Calculated properties

r2SCAN gives Ti8CoAu3 (space group P4/mmm) a magnetization M of 0.00 Bohr magnetons per atom.

G₀W₀@r2SCAN, before the exciton gives berlinite (AlPO<sub>4</sub>) (space group P3<sub>1</sub>21) a calculated G0W0 band gap without excitonic effects of 9.70 eV.

HSE06+SOC predicts that LaAsTe (space group Pnma) has a σ<sub>c</sub>/τ (undoped, 300 K) of 0.00081 ×10¹⁸ per Ω m s, a σ<sub>c</sub>/τ (undoped, 600 K) of 0.089 ×10¹⁸ per Ω m s and a σ<sub>c</sub>/τ (undoped, 900 K) of 0.52 ×10¹⁸ per Ω m s.

r2SCAN predicts that the 197Au Mössbauer resonance in Au<sub>2</sub>MgLu (space group Fm-3m) has a QS(Au) of 0.00 mm/s.

HSE06 gives CuMn3Cr8Se16 (space group R3m) a calculated bandgap E<sub>g</sub> for a single spin orientation of 2.51 eV.

r2SCAN gives Ga<sub>4</sub>PtIr<sub>3</sub>Sr<sub>2</sub> (space group P-4m2) a density of states at the Fermi energy of 0.37 per eV per atom.

r2SCAN+rVV10 gives Ca2YScTe4 (space group P2/m) a 4d orbital population per Y atom (occupied states) of 2.2, a 3d orbital population per Sc atom (occupied states) of 1.9, a normalized first moment of the occupied Sc 3d projected density of states about E<sub>F</sub> of -2.59 eV, a 5s orbital population per Te atom (occupied states) of 1.7, a normalized first moment of the occupied Te 5s projected density of states about E<sub>F</sub> of -12.61 eV and a 5p orbital population per Te atom (occupied states) of 5.0.

r2SCAN predicts that GaSb-I (carriers: holes, per-atom: 0.1) has a r2SCAN-calculated critical temperature for superconductivity at a hole doping level of 0.1 per atom of 0.0 K, a r2SCAN-based critical temperature for superconductivity in anisotropic theory under p-type doping of 0.1 holes per atom of 0.0 K, a λ (r2SCAN, 0.1 holes/atom) of 0.31 and a r2SCAN logarithmically averaged phonon energy ħω_log at a doping of 0.1 holes per atom of 13.4 meV. Measurements on GaSb (A5, I41/amd) find a superconducting temperature of 4.24 K (high-pressure phase, 120 kbar, 77 K, annealed).

r2SCAN gives Ru<sub>2</sub>Mg<sub>5</sub>La (space group P4<sub>2</sub>/ncm) a La 5d contribution to N(E<sub>F</sub>) in states per eV per La atom of 0.43, a La 4f contribution to N(E<sub>F</sub>) in states per eV per La atom of 0.085 and a Ru 4d contribution to N(E<sub>F</sub>) in states per eV per Ru atom of 0.57.

BLYP predicts that Heusler GaVMn<sub>2</sub> has an enthalpy of formation of -0.13 eV per atom.

r2SCAN gives Sn<sub>8</sub>Si<sub>7</sub>C (space group R3m) a lattice parameter along the a axis of 4.169 Å, a lattice parameter c of 82.23 Å, a crystallographic density D<sub>x</sub> of 4.662 g/cm3, an avg. NN distance r<sub>NN</sub> of 2.481 Å, a min. Si–1NN distance of 2.341 Å and a maximum first-shell Si–neighbour separation r<sub>max</sub> of 2.625 Å.

r2SCAN+rVV10 gives Fr5NaBr6 (space group C2/m) a sodium electric field gradient (V<sub>zz</sub>) of 0.25 ×10²¹ V/m², a η<sub>Q</sub>(Na) of 0.07, a size of the Na NMR quadrupolar coupling C<sub>Q</sub> of 0.636 MHz and a maximum sodium nuclear quadrupole resonance (NQR) frequency of 0.318 MHz.

r2SCAN gives CeCu2P2 (space group P-3m1) a 5d orbital population per Ce atom (occupied states) of 2.5, a 4f orbital population per Ce atom (occupied states) of 1.0, a centre of gravity of the occupied Ce 4f states with respect to the top of the valence band of -0.73 eV, a 3d orbital population per Cu atom (occupied states) of 9.7, a centre of gravity of the occupied Cu 3d states with respect to the top of the valence band of -2.96 eV and a 3p orbital population per P atom (occupied states) of 3.9.

HSE06+SOC predicts that Si<sub>2</sub>BAs (space group I-42d) has an intrinsic carrier concentration at 300 K of 1.2e+14 cm⁻³, an intrinsic carrier concentration at 600 K of 1.4e+17 cm⁻³ and an intrinsic carrier concentration at 900 K of 2e+18 cm⁻³.

r2SCAN+rVV10 gives amorphous In80Al11Sn9 oxide (remark: a learned potential made the glass) an amorphous limit of thermal conductivity (Cahill–Pohl) at 300 K of 0.92 W/(m·K), a high-temperature amorphous limit of thermal conductivity (Cahill–Pohl) of 1.0 W/(m·K), a longitudinal wave velocity of 5.12 km s⁻¹ and a transverse sound velocity of 2.61 km s⁻¹.

r2SCAN with HSE06 band edges gives a P vacancy in CuPt-ordered In<sub>0.5</sub>Ga<sub>0.5</sub>P (space group R3m) (crystallographic site 3a located at 0, 0, 0.62) a zero-phonon line energy E<sub>ZPL</sub> for capture of a hole by the defect with charge 0 of 0.87 eV, a relaxation energy for hole capture in charge state 0 of 0.22 eV, a mean energy of the phonons coupled to hole capture by a centre of charge 0 of 23 meV, a lower-bound Huang-Rhys factor for capture of a hole by the defect with charge 0 of 9.7, a classical barrier for nonradiative hole capture in charge state 0 of 0.48 eV and a photoluminescence peak energy for radiative recombination of a valence-band hole with the defect in charge state 0 of 0.65 eV.